Formula & Symmetry & System & Theory & Result & experimental value \\
\hline
tetragonal BaCuSF & P4/nmm & O_F defect & r2SCAN with HSE06 band edges & transition level above valence band (0/-1) 0.12 eV; transition level below conduction band (0/-1) 2.64 eV & - \\
rhombohedral Sc4Mg3Sn & R-3m & - & r2SCAN & field gradient Vzz (Sn) -2.04 ×10²¹ V/m²; field gradient's asymmetry (Sn) 0.28 & - \\
anti-ThCr2Si2-type La2BiO2 & - & +1.6% biaxial strain in the (001) plane, other dimensions held & r2SCAN & lowest optical phonon at the zone centre (negative if imaginary) 53.15 cm⁻¹ & - \\
Pd7Ag5 & Pmm2 & - & r2SCAN & formation energy -0.05 eV/atom & - \\
tetragonal W5Si3 & P4/nmm & - & r2SCAN & formation energy -0.15 eV/atom & W5Si3 (tetragonal, I4/mcm): formation enthalpy -195 kJ/mol, or -0.252 eV/atom (298 K) \\
orthorhombic Na2BeSe2 & Ibam & - & r2SCAN & shear modulus 18 GPa; Young's modulus 46 GPa & - \\
rhombohedral MgVO3 & R-3 & spins ferromagnetic & PBEsol & formation energy -2.56 eV/atom & - \\
triclinic Mg4CoO5 & P-1 & - & r2SCAN+U & largest spin moment within a sphere 2.61 μB & - \\
cubic TiTa2Nb & F-43m & - & r2SCAN & site moments (Ti) 0.74 μB; site moments (Nb) 0.16 μB & - \\
hexagonal TiFe6Sn6 & P6/mmm & - & r2SCAN & nearest neighbours (Fe–Fe) 2.66 Å; nearest neighbours (Fe–Sn) 2.69 Å; nearest neighbours (Ti–Sn) 2.85 Å & - \\
monoclinic Ca2LaSbO6 & Pc & - & r2SCAN & highest polar longitudinal frequency 698 cm-1 & - \\
La3LuBeS7 & P63 & - & HSE06 & computed least direct gap 2.40 eV; computed band gap with spin-orbit coupling 2.29 eV & - \\